Computed values

At the r²SCAN fit to orders, Monte Carlo level, IrMg3O6 (Ia-3) (transition: Néel) shows an antiferromagnetic ordering temperature T_N by total-energy mapping of 196 K.